First-principles data

InAsS4 [I-4], S on As's site by r2SCAN+rVV10 with HSE06 band edges → full width at half maximum of the emission band at room temperature for hole capture at charge -1 0.38 eV
sphalerite ZnTe, Zn_i center by r2SCAN+rVV10 with HSE06 band edges → full width at half maximum of the emission band at room temperature for hole capture at charge 0 0.23 eV
In2Se2S [I41md], Mg on In's site by r2SCAN+rVV10 with HSE06 band edges (remark: further charges may be stable) → FWHM at room temperature of the luminescence from electron capture by a centre of charge 0 0.50 eV
cubic Na2S, S_i center by r2SCAN with HSE06 band edges (remark: further charges may be stable) → full width at half maximum of the emission band at room temperature for hole capture at charge -2 0.44 eV